* PtAgCu2Al6 (P3m1): LDA volume 15.3 A^3/atom
* Bi2CuInO6 (C2/m): r2SCAN+rVV10 density 8.33 g/cm^3, energy relative to the most stable decomposition products 80 meV per atom, cohesive energy 4.16 eV atom⁻¹